Calculations on La₂BiInO₇ [Imma, #74] with r2SCAN shifted to the HSE06 gap yield a na(589 nm) of 2.27, a refractive index along the b axis at 589 nm of 2.19 and a refractive index along the c axis at 589 nm of 2.20.

With r2SCAN+rVV10 shifted to the HSE06 gap, we obtain for UI₂F [R3m, #160] a RI at 589 nm (polarization ⊥ c) of 2.44 and a refractive index along the c axis at 589 nm of 2.24.

Calculations on C6H13Cl3CoN2 [P21] with r2SCAN+rVV10 shifted to the HSE06 gap yield a refractive index along the b axis at 589 nm of 1.63, a refractive index at 589 nm in a direction 17° from the a axis of 1.64 and a n (λ = 589 nm, E at 44° to c) of 1.64.

With r2SCAN+U+rVV10 shifted to the HSE06 gap, we obtain for CsNa2TiCl6 [P1] a refractive index at 589 nm in a direction 28° from the a axis of 1.72, a refractive index at 589 nm for light polarized at 24° to b of 1.73 and a n (λ = 589 nm, E at 54° to c) of 1.74.

Calculations on BaMoF₇ [P2₁/m, #11] with r2SCAN+U shifted to the HSE06 gap yield a refractive index at 589 nm in a direction 10° from the a axis of 1.68, a n (λ = 589 nm, E at 14° to c) of 1.71 and a refractive index along the b axis at 589 nm of 1.72.

With r2SCAN shifted to the HSE06 gap, we obtain for BaAsF₅ [Pbcm, #57] a na(589 nm) of 1.57, a refractive index along the b axis at 589 nm of 1.57 and a refractive index along the c axis at 589 nm of 1.62.

With r2SCAN shifted to the HSE06 gap, we obtain for DyPtF₇ [P2₁/c, #14] a refractive index along the b axis at 589 nm of 1.64, a refractive index at 589 nm nearly normal to the ab plane of 1.64 and a refractive index at 589 nm in a direction 8° from the a axis of 1.65.

With r2SCAN+rVV10 shifted to the HSE06 gap, we obtain for SrGdCuTe₂Se [Cmcm, #63] a na(589 nm) of 3.09, a refractive index along the b axis at 589 nm of 3.31 and a refractive index along the c axis at 589 nm of 3.25.

With r2SCAN+U shifted to the HSE06 gap, we obtain for MnV₂O₅ [Cmcm, #63] a na(589 nm) of 2.25, a refractive index along the b axis at 589 nm of 3.30 and a refractive index along the c axis at 589 nm of 3.00.

Calculations on V₂WBr₁₂ [C2/m, #12] with r2SCAN+U+rVV10 shifted to the HSE06 gap yield a n (λ = 589 nm, E at 23° to c) of 3.09, a refractive index at 589 nm in a direction 24° from the a axis of 3.31 and a refractive index along the b axis at 589 nm of 3.46.

Calculations on CsPmCr₂O₈ [P-3m1, #164] with r2SCAN shifted to the HSE06 gap yield a RI at 589 nm (polarization ⊥ c) of 1.91 and a refractive index along the c axis at 589 nm of 1.93.

Calculations on Li2SrThSe4 [P2/m] with r2SCAN+rVV10 shifted to the HSE06 gap yield a refractive index at 589 nm in a direction 54° from the a axis of 2.52, a refractive index along the b axis at 589 nm of 2.61 and a n (λ = 589 nm, E at 33° to c) of 2.64.

Calculations on LiI·H₂O [Pmma, #51] with r2SCAN+rVV10 shifted to the HSE06 gap yield a na(589 nm) of 1.82, a refractive index along the b axis at 589 nm of 1.88 and a refractive index along the c axis at 589 nm of 1.90.

Calculations on Na₃La₃PaS₈ [R-3m, #166] with r2SCAN+rVV10 shifted to the HSE06 gap yield a RI at 589 nm (polarization ⊥ c) of 2.31 and a refractive index along the c axis at 589 nm of 2.11.

With r2SCAN shifted to the HSE06 gap, we obtain for K₂MgBe₂Se₄ [C2/m, #12] a refractive index at 589 nm nearly normal to the ab plane of 2.21, a refractive index along the b axis at 589 nm of 2.25 and a refractive index at 589 nm in a direction 6° from the a axis of 2.27.

With r2SCAN shifted to the HSE06 gap, we obtain for NaBaEuSi3O9 [P212121] a na(589 nm) of 1.65, a refractive index along the b axis at 589 nm of 1.63 and a refractive index along the c axis at 589 nm of 1.65.

Calculations on ZrGeTeSe₃ [Cmc2₁, #36] with r2SCAN+rVV10 shifted to the HSE06 gap yield a na(589 nm) of 4.01, a refractive index along the b axis at 589 nm of 3.42 and a refractive index along the c axis at 589 nm of 3.90.

With r2SCAN+U shifted to the HSE06 gap, we obtain for CaY₃Ti₄O₁₂ [P1, #1] a n (λ = 589 nm, E at 26° to c) of 1.32, a refractive index at 589 nm in a direction 49° from the a axis of 1.62 and a refractive index at 589 nm for light polarized at 44° to b of 2.38.

Calculations on RaSiAs₂ [I-42d, #122] with r2SCAN+rVV10 shifted to the HSE06 gap yield a RI at 589 nm (polarization ⊥ c) of 3.90 and a refractive index along the c axis at 589 nm of 3.44.

With r2SCAN shifted to the HSE06 gap, we obtain for Yb₂HfH₈ [Imm2, #44] a na(589 nm) of 4.19, a refractive index along the b axis at 589 nm of 3.87 and a refractive index along the c axis at 589 nm of 3.91.

With r2SCAN+U shifted to the HSE06 gap, we obtain for Fe2V2O7 [C2/m] a refractive index at 589 nm in a direction 35° from the a axis of 2.31, a refractive index along the b axis at 589 nm of 2.47 and a n (λ = 589 nm, E at 24° to c) of 2.53.

Calculations on NaTlSnBr₆ [P-31c, #163] with r2SCAN+rVV10 shifted to the HSE06 gap yield a RI at 589 nm (polarization ⊥ c) of 2.14 and a refractive index along the c axis at 589 nm of 2.15.

Calculations on RbCaNdCl₆ [P-31c, #163] with r2SCAN+rVV10 shifted to the HSE06 gap yield a RI at 589 nm (polarization ⊥ c) of 1.66 and a refractive index along the c axis at 589 nm of 1.64.

With r2SCAN+rVV10 shifted to the HSE06 gap, we obtain for Janus SnSeS a RI at 589 nm (polarization ⊥ c) of 3.30 and a refractive index along the c axis at 589 nm of 3.21.